Calculated properties

| Formula | Symmetry | Method | Bare plasma frequency ωpl [eV] | rms electron group velocity at EF [×10⁵ m/s] | ρλ [×10⁻¹⁶ Ω m²] | ωp,min [eV] | ωp,max [eV] | Resistivity–mean free path product along the best axis [×10⁻¹⁶ Ω m²] |
|---|---|---|---|---|---|---|---|---|
| Pd₃TiZr₂ | Imma | r2SCAN | 3.48 | 3.23 | 14.9 | 2.60 | 3.94 | 11.6 |
| Ni2RuRh3 | Fddd | r2SCAN | 4.45 | 2.88 | 8.13 | 3.66 | 5.43 | 6.07 |
| Ag5Al3 | Pmm2 | r2SCAN | 7.19 | 10.4 | 10.3 | 6.57 | 7.85 | 8.99 |
| SrNiGe2Si | I4mm | r2SCAN | 4.96 | 7.24 | 15.3 | 4.30 | 5.26 | 14.1 |
| HfZrRh2 | Cmcm | r2SCAN | 3.90 | 5.31 | 17.8 | 2.33 | 5.21 | 10.2 |
| Ga₅InSr₃Ba₂ | P6̄m2 | r2SCAN | 2.40 | 2.93 | 29.2 | 2.36 | 2.48 | 26.9 |
| GaRhTa | P6̄m2 | r2SCAN | 5.79 | 7.08 | 10.5 | 4.81 | 7.36 | 6.34 |
| Y2Co2Ru | C2/c | r2SCAN | 2.49 | 2.93 | 25.7 | 2.33 | 2.60 | 21.6 |
| Ni₄LaSb₂ | P4₂/mnm | r2SCAN | 2.92 | 2.66 | 16.2 | 2.77 | 3.20 | 14.4 |
| PdZrP | Pnma | r2SCAN | 2.58 | 3.03 | 23.5 | 2.22 | 2.86 | 18.6 |
| Ru₂YLa₃ | C2/m | r2SCAN | 2.70 | 3.59 | 26.1 | 2.01 | 3.09 | 21.7 |
| NiNb₄Ge | P4/mcc | r2SCAN | 2.51 | 2.05 | 17.4 | 2.07 | 3.21 | 11.1 |
| Zn₆PtRh | Fmmm | r2SCAN | 6.26 | 8.08 | 10.7 | 5.46 | 6.80 | 9.23 |
| Ga₂Ca | Imma | r2SCAN | 3.27 | 5.81 | 28.9 | 2.71 | 3.69 | 23.8 |
| Sn₃Pt₄YBa₂ | P4̄m2 | r2SCAN | 3.36 | 4.86 | 22.3 | 2.27 | 3.79 | 17.5 |
| EuCsS₂ | R3̄m | r2SCAN+rVV10 | 1.16 | 1.42 | 65.1 | 0.35 | 1.40 | 46.5 |
| PtRhMo₂ | Pmm2 | r2SCAN | 5.93 | 6.14 | 8.76 | 4.82 | 6.99 | 6.61 |
| LaYPd2 | P21/m | r2SCAN | 3.84 | 4.40 | 15.8 | 2.95 | 4.64 | 11.1 |
| W₃InO₉ | P6mm | r2SCAN+U | 3.39 | 7.56 | 32.4 | 2.64 | 4.54 | 18.5 |
| Co2Se3 | R-3c | r2SCAN | 1.19 | 2.06 | 79.2 | 1.15 | 1.26 | 71.5 |
| Ga₇Au₁₂Ba₂ | P3̄ | r2SCAN | 3.64 | 5.12 | 20.5 | 3.31 | 4.22 | 16.0 |
| Hf9InAl2 | P4/mmm | r2SCAN | 3.20 | 3.21 | 16.1 | 3.16 | 3.22 | 15.8 |
| V5Mo2Cr2 | P-1 | r2SCAN | 4.28 | 3.00 | 8.98 | 3.87 | 4.77 | 7.51 |
| Fe₅VSc₂B₂ | P4/mbm | r2SCAN | 2.24 | 2.05 | 22.3 | 1.04 | 3.60 | 9.18 |
| Al₆CuPd₅ | Cmmm | r2SCAN | 6.81 | 9.80 | 10.8 | 6.38 | 7.07 | 10.1 |